DFT results

Within AM05, Zn2PdTi in #225 is found to have a cell volume of 221.3 Å³ and a number of atoms in the cell of 16. Zn2Co2Ge in #164 was studied in HSE06 hybrid DFT, where its cell volume (5 atoms) equals 66.56 Å³. Pt2Rh5 in #139 was studied in r2SCAN meta-GGA, where its cell volume equals 198.5 Å³ and its number of atoms in the cell equals 14. Ga3LaCaOS6 in #4 was studied in r2SCAN meta-GGA, where its cell volume equals 527.0 Å³ and its number of atoms in the cell equals 24. Within DFT (PBE), HgMg5S3Te3 in #156 is found to have a cell volume (12 atoms) of 348.4 Å³ and a volume per atom of 29.03 Å³. Within PBE+D3, BiSbSeTe2 in Cm is found to have a cell volume of 322.7 Å³, a number of atoms in the cell of 10 and a volume per atom of 32.27 Å³. Within PET-MAD-S 1.6 (machine-learned potential), CuAg6 in #166 is found to have a cell volume (hexagonal axes) of 349.2 Å³ and a number of formula units Z of 3. PdIn in R-3m was studied in CHGNet 0.3.0 (machine-learned potential), where its cell volume (hexagonal axes) equals 113.8 Å³ and its number of formula units Z equals 3. YbBa2SbO6 in #225 was studied in r2SCAN meta-GGA, where its cell volume (Z = 4) equals 588.4 Å³. Ga2MgGeN4 in #121 was studied in BEEF-vdW, where its cell volume (16 atoms) equals 191.7 Å³. Within DFT (PBE), ordered Mg2CdPI0.5Cl2.5 in #139 is found to have a cell volume of 645.3 Å³, a number of atoms in the cell of 28 and a volume per atom of 23.05 Å³. Within PET-OMAD-S (machine-learned potential), TaNbMo2 in P4/mmm is found to have a cell volume (4 atoms) of 65.19 Å³. Within DFT (PBEsol), FeMnAs in #189 is found to have a cell volume (9 atoms) of 112.2 Å³. SnPbTeSe in #8 was studied in rev-vdW-DF2, where its cell volume equals 493.4 Å³, its number of formula units Z equals 4 and its volume per atom equals 30.84 Å³. Zn3Co3As2 in #25 was studied in DFT (PBEsol), where its cell volume equals 108.2 Å³ and its number of formula units Z equals 1. MgKCsSe2 in #119 was studied in DFT-LDA, where its cell volume (10 atoms) equals 319.0 Å³. Within DFT-LDA, zinc-blende cadmium telluride in #216 is found to have a cell volume (Z = 4) of 268.4 Å³ and a volume per atom of 33.55 Å³. Ag2Pt2La7 in #44 was studied in r2SCAN meta-GGA, where its cell volume equals 680.5 Å³ and its number of atoms in the cell equals 22. Within r2SCANh, BaSiOSe2 in #19 is found to have a cell volume of 506.4 Å³, a number of formula units Z of 4 and a volume per atom of 25.32 Å³. Ga4In2SeS5 in #8 was studied in r2SCAN+D3(BJ), where its cell volume (24 atoms) equals 567.8 Å³. Within DFT-LDA, ZnNaKTe2 in #119 is found to have a cell volume of 285.7 Å³, a number of formula units Z of 2 and a volume per atom of 28.57 Å³. Within HISS, Mo4RuNb in #65 is found to have a cell volume of 184.1 Å³ and a number of formula units Z of 2. Within DFT (PBEsol), LuLaMgO4 in #107 is found to have a cell volume (Z = 2) of 173.6 Å³. Within TPSS, Co3Ge in #221 is found to have a cell volume (4 atoms) of 44.24 Å³ and a volume per atom of 11.06 Å³. NiPdZrSi2 in #119 was studied in HISS, where its cell volume equals 145.0 Å³ and its number of formula units Z equals 2. RbCsO in #216 was studied in r2SCAN+rVV10, where its cell volume equals 328.6 Å³, its number of atoms in the cell equals 12 and its volume per atom equals 27.38 Å³. Within r2SCAN+D3(BJ), MoN in F-43m is found to have a cell volume (Z = 4) of 98.30 Å³. Within PET-MAD-S 1.6 (machine-learned potential), potassium iodide (KI) in #63 is found to have a cell volume (Z = 4) of 332.4 Å³. Within PET-OMAD-S (machine-learned potential), Al2GaInSb4 in #25 is found to have a cell volume of 241.7 Å³ and a number of formula units Z of 1. In2SbSe2 in #166 was studied in r2SCAN+rVV10, where its cell volume (hexagonal axes) equals 921.9 Å³ and its number of atoms in the cell equals 30. Zn2CuO3 in #156 was studied in vdW-DF-C09, where its cell volume equals 69.85 Å³ and its number of formula units Z equals 1. fluorite-type neptunium dihydride was studied in rVV10 (remark: not the ground state), where its cell volume (Z = 4) equals 148.6 Å³.